1. Hg4Ge23(211) surface in Pm-3n: r2SCAN (remark: may be polar) surface energy γ 0.9 J m⁻²
2. minrecordite (CaZn(CO3)2), calcium-site neodymium, in the growth limit that most favours this defect: r2SCAN with HSE06 band edges defect formation energy at mid-gap 0.83 eV
3. Fe3PtNi2 in Cmmm: WC (remark: doubtful: it includes the strain energy of another functional's geometry) formation energy per atom -0.1 eV atom⁻¹
4. K3SiTe3 in C2/m: r2SCAN formation energy per atom -1.0 eV atom⁻¹
5. Ti5Ir6Zn in Immm: r2SCAN first-neighbor distance r(Ti–Ir) 2.65 Å, first-neighbor distance r(Ir–Zn) 2.67 Å
6. BaAgAuSiTe4 in C2, mobile electrons: HSE06 + spin-orbit coupling thermoelectric power (TEP) at 300 K with doping of 1e+18 per cubic centimetre -435 uV/K, thermoelectric power (TEP) at 300 K with doping of 1e+19 per cubic centimetre -240 uV/K, thermoelectric power (TEP) at 300 K with doping of 1e+20 per cubic centimetre -68 uV/K
7. La6RhIr2Au in R3: r2SCAN wavelength of the reflectance dip 490 nm, reflectance at the dip 41 %
8. YTa2Ge2 in I4/mmm: PBEsol (remark: without LO-TO splitting) highest phonon wavenumber at q = 0 (without LO–TO splitting) 286 1/cm
9. PdInTaO6 in P42nm, at 600 K: r2SCAN 50% thermal conductivity accumulation frequency 68 1/cm, 90% thermal conductivity accumulation frequency 175 1/cm
10. Sr11Cd6Sb12 in C2/m: r2SCAN+rVV10 stiffness matrix element C46 1.8 GPa
11. Ti5Ag2C3 in R-3m: PBEsol mass per unit volume 6.27 g cm⁻³, formation energy ΔEcp relative to the most competing phases 33 meV atom⁻¹, density of states at the Fermi level 0.75 per eV per atom
12. Zr4RuRh3 in I4/mmm: r2SCAN N(EF) 0.79 per eV per atom
13. WNb2S4Se2 in P3m1, ε_biax = +4.5% in the (0001) plane: vdW-DF2 density of states within about 0.2 eV of the Fermi energy 0.752 states/eV per atom
14. PtP2S6 in R3, T = 300 K: r2SCAN+rVV10 median heat-carrier speed in the least thermally conductive direction 1.8 km s⁻¹, median lifetime of the phonons responsible for heat conduction along the hardest heat-flow direction 48 ps
15. Cu3AsO4(111) surface in P-43m, terminated by half a layer of O over 3 O: r2SCAN vacuum work function 4.8 eV
16. Ca3Zn2Al7 in R-3m: r2SCAN electric field gradient (EFG) Vzz at zinc nuclei -3.61 ×10²¹ V/m², asymmetry parameter of the electric field gradient at Zn 0.00, abs(CQ) for Zn 10.7 MHz, highest pure quadrupole resonance frequency of zinc 3.20 MHz
17. Sc2RuAgC in P4/mmm: r2SCAN volume 16 Å³ per atom
18. amorphous Si–C–N–H (49 at.% Si, 14 at.% C, 20 at.% N and 17 at.% H, ρ = 2.000 g/cm³): r2SCAN with HSE06's shift (remark: a learned potential made the glass; this method failed a lab check: refractive index) n at 633 nm 2.493
19. Sr5In3(112) surface in I4/mcm, terminated by 2 Sr over Sr and, on the other side, terminated by Sr over 2 Sr: r2SCAN average surface energy of the two slab faces 0.50 J m⁻², average tensile surface stress (τ11 + τ22)/2 0.4 N/m
20. MgCd3SeTe3 in P3m1, neutral fluorine in an interstitial position, 32-atom host supercell, chemical potentials taken from the elemental phases: optPBE-vdW (remark: doubtful: it includes the strain energy of another functional's geometry) E_form -3.0 eV
21. SrHg2As2 in R-3m: PBEsol frequency of the lowest Γ-point optical mode (negative values denote imaginary frequencies) 35.85 1/cm
22. YAgW2O8 in C2/m: r2SCAN shifted to the HSE06 gap long-wavelength refractive index 2.14, electronic dielectric constant 4.57, n(589 nm) 2.19, zero-frequency electronic birefringence Δn(0) 0.041, Δn at 589 nm 0.048, reciprocal dispersive power 29
23. Ti5WZn2 in I4/mmm: r2SCAN d ln μ/d ln V of the magnetic moment μ 2.21, bulk modulus (K) 128 GPa
24. AuN2Te in P-1, mobile electrons: r2SCAN + spin-orbit coupling (remark: The undoped crystal's own electrons and holes change the coefficient by 10 μV/K or more up to 10¹⁸ per cm³ at 600 K and up to 10¹⁹ at 900 K, and the second set's often at heavier doping and lower temperature too. Those values hang on the gap, and on giving electrons and holes the same relaxation time. r2SCAN usually makes a gap too narrow. HSE06 gives these bands a gap of 1.13 eV) thermoelectric power (TEP) at 900 K with doping of 1e+18 per cubic centimetre -226 uV/K, thermoelectric power (TEP) at 900 K with doping of 1e+19 per cubic centimetre -499 uV/K, thermoelectric power (TEP) at 900 K with doping of 1e+20 per cubic centimetre -340 uV/K, thermoelectric power (TEP) at 900 K with doping of 1e+21 per cubic centimetre -144 uV/K